Calculated properties

WMo2Se4S2 (P3m1)
functional: r2SCAN+rVV10
electron density-of-states effective mass: 1.1 m₀
300 K effective density of conduction-band states NC: 3e+19 cm⁻³
spacing of the two lowest CBs: 0.59 eV
hole effective mass: 1.0 m₀
hole DOS effective mass: 0.93 m₀
300 K effective density of valence-band states NV: 2.3e+19 cm⁻³

C10H14N2O4Se (P21)
functional: r2SCAN+rVV10
electron density-of-states effective mass: 7.6 m₀
300 K effective density of conduction-band states NC: 5.3e+20 cm⁻³
spacing of the two lowest CBs: 0.00 eV
hole effective mass: 24 m₀
hole DOS effective mass: 12 m₀
300 K effective density of valence-band states NV: 1.1e+21 cm⁻³

BaMgCdBi2 (P3m1)
functional: r2SCAN+rVV10
electron density-of-states effective mass: 0.033 m₀
300 K effective density of conduction-band states NC: 1.5e+17 cm⁻³
spacing of the two lowest CBs: 0.83 eV
hole effective mass: 0.29 m₀
hole DOS effective mass: 0.56 m₀
300 K effective density of valence-band states NV: 1e+19 cm⁻³

Tl2Cu2AuBr6 (P-1)
functional: r2SCAN+rVV10
electron density-of-states effective mass: 5.6 m₀
300 K effective density of conduction-band states NC: 3.3e+20 cm⁻³
energy offset of the next same-spin conduction band: 1.46 eV
hole effective mass: 3.9 m₀
hole DOS effective mass: 4.2 m₀
300 K effective density of valence-band states NV: 2.2e+20 cm⁻³

La2OTe2 (Ibam)
functional: r2SCAN+rVV10
electron density-of-states effective mass: 0.41 m₀
300 K effective density of conduction-band states NC: 6.6e+18 cm⁻³
spacing of the two lowest CBs: 1.37 eV
hole effective mass: 0.49 m₀
hole DOS effective mass: 0.65 m₀
300 K effective density of valence-band states NV: 1.3e+19 cm⁻³

paramelaconite (Cu4O3)
functional: DFT-r2SCAN
electron density-of-states effective mass: 3.0 m₀
300 K effective density of conduction-band states NC: 1.3e+20 cm⁻³
energy offset of the next same-spin conduction band: 0.18 eV
hole effective mass: 1.8 m₀
hole DOS effective mass: 2.8 m₀
300 K effective density of valence-band states NV: 1.1e+20 cm⁻³

C4H2ClF6N3O (P-1)
functional: r2SCAN+rVV10
electron density-of-states effective mass: 6.7 m₀
300 K effective density of conduction-band states NC: 4.3e+20 cm⁻³
spacing of the two lowest CBs: 0.00 eV
hole effective mass: 49 m₀
hole DOS effective mass: 21 m₀
300 K effective density of valence-band states NV: 2.4e+21 cm⁻³

La3InO6 (Cmc21)
functional: DFT-r2SCAN
electron density-of-states effective mass: 0.58 m₀
300 K effective density of conduction-band states NC: 1.1e+19 cm⁻³
spacing of the two lowest CBs: 1.26 eV
hole effective mass: 4.3 m₀
hole DOS effective mass: 8.3 m₀
300 K effective density of valence-band states NV: 6e+20 cm⁻³

Ba4Ta2O9 (P-3c1)
functional: DFT-r2SCAN
electron density-of-states effective mass: 2.3 m₀
300 K effective density of conduction-band states NC: 8.7e+19 cm⁻³
spacing of the two lowest CBs: 0.00 eV
hole effective mass: 7.3 m₀
hole DOS effective mass: 11 m₀
300 K effective density of valence-band states NV: 9.7e+20 cm⁻³

PbHgMnCl6 (P-31c)
functional: r2SCAN+U+rVV10
electron density-of-states effective mass: 3.2 m₀
300 K effective density of conduction-band states NC: 1.4e+20 cm⁻³
energy offset of the next same-spin conduction band: 0.00 eV
hole effective mass: 1.9 m₀
hole DOS effective mass: 3.2 m₀
300 K effective density of valence-band states NV: 1.4e+20 cm⁻³

Co2Mn3Sn(PO4)6 (P1)
functional: r2SCAN+U
electron density-of-states effective mass: 2.9 m₀
300 K effective density of conduction-band states NC: 1.2e+20 cm⁻³
energy offset of the next same-spin conduction band: 0.09 eV
separation between the spin-up and spin-down conduction band minima: 0.51 eV
hole effective mass: 3.4 m₀
hole DOS effective mass: 2.4 m₀

siliceous ferrierite (SiO2) (Immm)
functional: DFT-r2SCAN
electron density-of-states effective mass: 0.65 m₀
300 K effective density of conduction-band states NC: 1.3e+19 cm⁻³
spacing of the two lowest CBs: 0.83 eV
hole effective mass: 4.1 m₀
hole DOS effective mass: 5.0 m₀
300 K effective density of valence-band states NV: 2.8e+20 cm⁻³

BaF4 (P21/m)
functional: DFT-r2SCAN
electron density-of-states effective mass: 29 m₀
300 K effective density of conduction-band states NC: 3.9e+21 cm⁻³
spacing of the two lowest CBs: 0.00 eV
hole effective mass: 1.1 m₀
hole DOS effective mass: 13 m₀
300 K effective density of valence-band states NV: 1.1e+21 cm⁻³

TlHgCl3 (Pnma)
functional: r2SCAN+rVV10
electron density-of-states effective mass: 1.6 m₀
300 K effective density of conduction-band states NC: 5.2e+19 cm⁻³
spacing of the two lowest CBs: 0.00 eV
hole effective mass: 1.9 m₀
hole DOS effective mass: 3.6 m₀
300 K effective density of valence-band states NV: 1.7e+20 cm⁻³

AsSCl (P21/c)
functional: r2SCAN+rVV10
electron density-of-states effective mass: 0.90 m₀
300 K effective density of conduction-band states NC: 2.2e+19 cm⁻³
spacing of the two lowest CBs: 0.02 eV
hole effective mass: 1.7 m₀
hole DOS effective mass: 2.8 m₀
300 K effective density of valence-band states NV: 1.2e+20 cm⁻³

In2O3 (P63/mmc)
functional: DFT-r2SCAN
electron density-of-states effective mass: 0.18 m₀
300 K effective density of conduction-band states NC: 2e+18 cm⁻³
spacing of the two lowest CBs: 1.92 eV
hole effective mass: 3.9 m₀
hole DOS effective mass: 9.0 m₀
300 K effective density of valence-band states NV: 6.8e+20 cm⁻³

Na3RhF6 (P21/c)
functional: DFT-r2SCAN
electron density-of-states effective mass: 14 m₀
300 K effective density of conduction-band states NC: 1.3e+21 cm⁻³
spacing of the two lowest CBs: 0.00 eV
hole effective mass: 30 m₀
hole DOS effective mass: 20 m₀
300 K effective density of valence-band states NV: 2.3e+21 cm⁻³

CH8AsN3O4 (P21/c)
functional: r2SCAN+rVV10
electron density-of-states effective mass: 0.67 m₀
300 K effective density of conduction-band states NC: 1.4e+19 cm⁻³
spacing of the two lowest CBs: 0.45 eV
hole effective mass: 29 m₀
hole DOS effective mass: 11 m₀
300 K effective density of valence-band states NV: 9.8e+20 cm⁻³

Cs2Cu3TiF12 (P21/c)
functional: DFT-r2SCAN
electron density-of-states effective mass: 9.4 m₀
300 K effective density of conduction-band states NC: 7.3e+20 cm⁻³
energy offset of the next same-spin conduction band: 0.16 eV
hole effective mass: 11 m₀
hole DOS effective mass: 12 m₀
300 K effective density of valence-band states NV: 1.1e+21 cm⁻³

TiGeO4 (P21/c)
functional: DFT-r2SCAN
electron density-of-states effective mass: 1.5 m₀
300 K effective density of conduction-band states NC: 4.8e+19 cm⁻³
spacing of the two lowest CBs: 0.20 eV
hole effective mass: 1.7 m₀
hole DOS effective mass: 1.7 m₀
300 K effective density of valence-band states NV: 5.6e+19 cm⁻³

Rb3PtH5 (P4/mbm)
functional: DFT-r2SCAN
electron density-of-states effective mass: 2.9 m₀
300 K effective density of conduction-band states NC: 1.2e+20 cm⁻³
spacing of the two lowest CBs: 0.00 eV
hole effective mass: 1.2 m₀
hole DOS effective mass: 1.1 m₀
300 K effective density of valence-band states NV: 3e+19 cm⁻³

Li2Pb3HfS6 (C2/m)
functional: DFT-r2SCAN
electron density-of-states effective mass: 2.3 m₀
300 K effective density of conduction-band states NC: 8.7e+19 cm⁻³
spacing of the two lowest CBs: 0.04 eV
hole effective mass: 0.32 m₀
hole DOS effective mass: 0.32 m₀
300 K effective density of valence-band states NV: 4.5e+18 cm⁻³

C14H8Br2F2O2 (P21/c)
functional: r2SCAN+rVV10
electron density-of-states effective mass: 5.2 m₀
300 K effective density of conduction-band states NC: 3e+20 cm⁻³
spacing of the two lowest CBs: 0.00 eV
hole effective mass: 13 m₀
hole DOS effective mass: 11 m₀
300 K effective density of valence-band states NV: 8.6e+20 cm⁻³

KLi3U4S12 (Im-3)
functional: DFT-r2SCAN
electron density-of-states effective mass: 11 m₀
300 K effective density of conduction-band states NC: 9.7e+20 cm⁻³
energy offset of the next same-spin conduction band: 0.00 eV
hole DOS effective mass: 38 m₀
300 K effective density of valence-band states NV: 5.8e+21 cm⁻³
VB1–VB2 splitting in the spin channel of the VBM: 0.00 eV